Simulation summary

According to DFT (r2SCAN), LaPdGeP [P4/nmm] has a Ge quadrupolar coupling magnitude of 5.33 MHz, a highest nuclear quadrupole resonance frequency of germanium of 0.889 MHz, an EFG tensor eigenvalue Vzz for P of 3.69 ×10²¹ V/m² and an asymmetry parameter of the electric field gradient at P of 0.00.